DFT results

LDA run on gallium aluminum phosphide GaAlP₂ (#115) finished: cell volume = 158.5 Å³, number of formula units Z = 2
SG4 run on Y3Pd2Al (P4/mmm) finished: cell volume V = 129.3 Å³, number of atoms in the cell = 6
PBEsol run on WZ AlAs finished: volume of the conventional unit cell (4 atoms) = 91.69 Å³, volume per atom = 22.92 Å³
r2SCAN run on GaAl3O6 (R-3) finished: unit cell volume (hexagonal axes) = 547.2 Å³, number of formula units Z = 6
LDA run on SeTe₂ (#1) finished: cell volume = 171.2 Å³, number of atoms in the cell = 6, volume per atom = 28.53 Å³
PBE run on lead zirconium oxide PbZrO₃ (#99) finished: unit cell volume = 75.54 Å³, number of formula units Z = 1
rigid-ion Morse (force field) run on Mg2ZrTiO6 (R3) finished: cell volume (hexagonal axes) = 330.0 Å³, number of atoms in the cell = 30
LDA run on Rb2CdSe2O6 (R-3m) finished: unit cell volume (hexagonal axes, Z = 3) = 540.0 Å³, volume per atom = 16.36 Å³